According to r²SCAN, Ba5Al5Sn in P-6m2 has a reflectance (450 nm) of 48 %, a reflectance (550 nm) of 49 %, a reflectance (633 nm) of 51 % and a reflectance (650 nm) of 51 %.
At the r²SCAN level, Tb3Se4 in I-43d shows a reflectance (450 nm) of 27 %, a reflectance (550 nm) of 19 %, a reflectance (633 nm) of 21 % and a reflectance (650 nm) of 21 %.
According to r²SCAN, B20 MnSi has a reflectance (450 nm) of 45 %, a reflectance (550 nm) of 47 %, a reflectance (633 nm) of 46 % and a reflectance (650 nm) of 45 %.
According to r²SCAN, B2 OsAl has a reflectance (450 nm) of 18 %, a reflectance (550 nm) of 69 %, a reflectance (633 nm) of 87 % and a reflectance (650 nm) of 89 %.
At the r²SCAN level, CuAu3 in Pm-3m shows a reflectance (450 nm) of 43 %, a reflectance (550 nm) of 58 %, a reflectance (633 nm) of 75 % and a reflectance (650 nm) of 78 %.
According to r²SCAN, La2Pd3InGe4 in P-4m2 has a reflectance (450 nm) of 49 %, a reflectance (550 nm) of 52 %, a reflectance (633 nm) of 48 % and a reflectance (650 nm) of 47 %.
According to r²SCAN+rVV10, IrTe5 in C2/m has a reflectance (450 nm) of 57 %, a reflectance (550 nm) of 62 %, a reflectance (633 nm) of 62 % and a reflectance (650 nm) of 62 %.
At the r²SCAN level, VPd6Pt2 in Fmmm shows a reflectance (450 nm) of 73 %, a reflectance (550 nm) of 75 %, a reflectance (633 nm) of 76 % and a reflectance (650 nm) of 76 %.
According to r²SCAN, Mg4PdGa2 in Cmmm has a reflectance (450 nm) of 66 %, a reflectance (550 nm) of 64 %, a reflectance (633 nm) of 69 % and a reflectance (650 nm) of 69 %.
At the r²SCAN level, SrIr2Si2 in P4/nmm shows a reflectance (450 nm) of 46 %, a reflectance (550 nm) of 48 %, a reflectance (633 nm) of 57 % and a reflectance (650 nm) of 57 %.
According to r²SCAN+rVV10, Ca3Cu2Ge2P4 in P-3m1 has a reflectance (450 nm) of 46 %, a reflectance (550 nm) of 45 %, a reflectance (633 nm) of 41 % and a reflectance (650 nm) of 40 %.
According to r²SCAN+rVV10, Mg2Sn2Bi in P21/m has a reflectance (450 nm) of 58 %, a reflectance (550 nm) of 81 %, a reflectance (633 nm) of 86 % and a reflectance (650 nm) of 87 %.